Calculated properties

| Crystal | Space group | Theory | Remark | Result |
|---|---|---|---|---|
| NaNiIO6 | P312 | r2SCAN+U | - | volume of the unit cell 109.4 Å³; number of formula units Z 1 |
| CaFe4P4O16 | P-1, No. 2 | r2SCAN+U | - | unit-cell volume (25 atoms) 339.0 Å³ |
| intermetallic Zr2AuIn2 | Pbam, No. 55 | r2SCAN | - | unit cell volume (40 atoms) 843.6 Å³; volume per atom 21.09 Å³ |
| Bi2Ca2SbPO8 | Cm, No. 8 | SevenNet-l3i5 (machine-learned potential) | - | unit-cell volume 507.2 Å³; number of atoms in the cell 28 |
| Pb2OF2 | P4_2/nmc, No. 137 | r2SCAN | - | unit-cell volume (Z = 4) 384.9 Å³ |
| lead titanium ruthenium oxide Pb2TiRuO6 | P4/mmm, No. 123 | MACE-MPA-0 (machine-learned potential) | - | unit cell volume (Z = 1) 126.8 Å³ |
| yttrium tungsten oxide Y6WO12 | R-3, No. 148 | MACE-MPA-0 (machine-learned potential) | - | conventional cell volume (hexagonal axes, Z = 3) 798.5 Å³ |
| aluminum antimonide | P4/mmm, No. 123 | PET-OMat-S (machine-learned potential) | - | volume of the conventional unit cell (4 atoms) 103.6 Å³; volume per atom 25.91 Å³ |
| wurtzite ZnS | P63mc | CHGNet 0.3.0 (machine-learned potential) | - | conventional cell volume 81.13 Å³; number of formula units Z 2 |
| AlGa2InSb2As2 | Cm, No. 8 | r2SCAN | - | cell volume 435.3 Å³; number of formula units Z 2; volume per atom 27.21 Å³ |
| KCuSnTe2 | Pnma | r2SCAN+rVV10 | - | volume of the conventional unit cell 633.2 Å³; number of atoms in the cell 20 |
| Y6PtTe3Se2 | C2/m | r2SCAN+rVV10 | - | volume of the unit cell (24 atoms) 641.0 Å³; volume per atom 26.71 Å³ |
| hexagonal perovskite Ta4Ba5O15 | - | r2SCAN | - | unit cell volume (Z = 1) 345.9 Å³; volume per atom 14.41 Å³ |
| sulfur | Cmme, No. 67 | r2SCAN+D3(BJ) | - | unit cell volume 194.0 Å³; number of atoms in the cell 8 |
| Al2Ni3As | R-3m | r2SCAN | - | unit-cell volume (hexagonal axes, 18 atoms) 225.7 Å³ |
| CuAgAs2S2 | Pmn2_1, No. 31 | SevenNet-l3i5 (machine-learned potential) | - | unit cell volume 263.3 Å³; number of atoms in the cell 12 |
| aluminum selenide AlSe2 | P1, No. 1 | rev-vdW-DF2 | - | cell volume 146.2 Å³; number of formula units Z 2 |
| orthorhombic magnesium germanium nitride | Pna2_1, No. 33 | PBEsol | - | unit-cell volume 191.2 Å³; number of formula units Z 4 |
| intermetallic HfZrCo2Zn | Imm2, No. 44 | HSE12s | - | unit-cell volume (10 atoms) 153.3 Å³ |
| Sn8(SCN)7(SeCN)F8 | Cm | HSE06+D3 | - | cell volume V 1554 Å³; number of atoms in the cell 80 |
| KBNH5 | P2_1/c, No. 14 | HSE06+D3 | - | cell volume (Z = 4) 353.3 Å³ |
| TlAu2BiCl6 | R-3 | PBEsol | doubtful: it relaxed to a cell whose proportions differ from the given one's by over 8% | volume of the unit cell (hexagonal axes, Z = 3) 910.3 Å³ |
| NiCu3Al | R3m | PBE | - | cell volume V (hexagonal axes) 186.0 Å³; number of formula units Z 3; volume per atom 12.40 Å³ |
| Ca2STe | R3m | PET-OMAD-S (machine-learned potential) | - | unit cell volume (hexagonal axes) 430.1 Å³; number of formula units Z 3; volume per atom 35.84 Å³ |